The neutral point defect V_O in alpha-uranium oxide tetrafluoride (36-atom cell) was studied in r2SCAN meta-GGA, where its net spin moment of the cell equals 0.000 μB and its largest spin moment on one atom equals 1.035 μB. Within HSE06 hybrid DFT, rhombohedral CaSr4O5 (R-3m, no. 166) is found to have a theoretical least direct gap of 4.99 eV, a theoretical band gap with spin-orbit coupling of 4.81 eV, a density of 4.76 g/cm³ and an energy above competing phases of 17 meV/atom. Within r2SCAN meta-GGA, Nb on Zr's site next to interstitial O in monoclinic ZrO2 (P21/c) (remark: Nb_Zr–O_i(+1) is lower with its parts further apart) is found to have a metastable transition level above valence band (+1/0) of 1.58 eV. Bi(0001) on BaF2(110) (fluorite structure) was studied in r2SCAN+rVV10 with HSE06 band edges, where its electron barrier equals 4.55 eV. SrTiO3(110)/cubic ZnS(110) was studied in r2SCAN+rVV10, where its work of separation equals 1.06 J/m², its shortest distance across equals 2.02 Å and its interface dipole equals -1.25 eV. akimotoite (magnesium metasilicate) was studied in r2SCAN meta-GGA, where its elastic constant (C15) equals 27.9 GPa. NbTe4 (P4/mcc) was studied in HSE06 + SOC, where its undoped Seebeck coefficient (300 K) equals -7 μV/K, its undoped Seebeck coefficient (600 K) equals -11 μV/K and its undoped Seebeck coefficient (900 K) equals -15 μV/K. monoclinic V2MnLi3S6 (C2/m, no. 12) was studied in r2SCAN meta-GGA, where its volume equals 16.1 Å³ per atom.